When Zr2FeNiSb2 in #160 is calculated with r2SCAN meta-GGA, the effective LO phonon energy ħω_LO is 36 meV.